First-principles data

When As2Cl9Cs3 (R3m) is calculated with r2SCAN+rVV10, the net moment per formula unit is 0.00 μB.